Sn3MgO4 (space group P4mm) by rVV10 => volume of the conventional unit cell (Z = 1) 146.6 Å³
TiS2 (space group P42/mnm) by SevenNet-l3i5 (machine-learned potential) => volume of the conventional unit cell 119.7 Å³, number of atoms in the cell 6